We ran r2SCAN+U on Al$_4$CoB$_2$O$_{10}$ (P2$_1$/c, #14) and found that its mean phonon frequency (Co) is 241 cm-1, its mean phonon frequency (Al) is 423 cm-1, its mean phonon frequency (B) is 837 cm-1 and its mean phonon frequency (O) is 558 cm-1.

We ran r2SCAN+rVV10 on C7H7CaNO6 (C2/c, No. 15) and found that its mean phonon frequency (Ca) is 223 cm-1, its mean phonon frequency (C) is 905 cm-1, its mean phonon frequency (O) is 450 cm-1, its mean phonon frequency (N) is 716 cm-1 and its mean phonon frequency (H) is 1687 cm-1.

When perovskite CaCsH$_3$ is calculated with r²SCAN, the mean phonon frequency (Cs) is 61 cm-1, the mean phonon frequency (Ca) is 167 cm-1 and the mean phonon frequency (H) is 724 cm-1.

We ran r²SCAN on Rh$_2$MnTe$_2$Se$_2$ (C2/m, #12) and found that its mean phonon frequency is 145 cm-1, its Debye temperature of the mean phonon frequency is 277 K, its widest phonon gap is 0 cm-1, its zero point energy is 26.9 meV/atom and its isochoric specific heat at 298 K is 0.248 J/(g K).

We ran r2SCAN+rVV10 on Zr$_2$MgK$_2$Se$_6$ (C2/m, #12) and found that its mean phonon frequency (K) is 119 cm-1, its mean phonon frequency (Mg) is 196 cm-1, its mean phonon frequency (Zr) is 144 cm-1 and its mean phonon frequency (Se) is 138 cm-1.

When Y$_2$CF$_2$ (P-3m1, #164) is calculated with r²SCAN, the mean phonon frequency (Y) is 175 cm-1, the mean phonon frequency (C) is 453 cm-1 and the mean phonon frequency (F) is 277 cm-1.

We ran r2SCAN+rVV10 on MgBi$_2$F$_{12}$ (P-1, #2) and found that its mean phonon frequency (Bi) is 152 cm-1, its mean phonon frequency (Mg) is 328 cm-1 and its mean phonon frequency (F) is 300 cm-1.

We ran r2SCAN+U on CoFeAlO4 (P4122) and found that its mean phonon frequency (Co) is 217 cm-1, its mean phonon frequency (Fe) is 255 cm-1, its mean phonon frequency (Al) is 412 cm-1 and its mean phonon frequency (O) is 480 cm-1.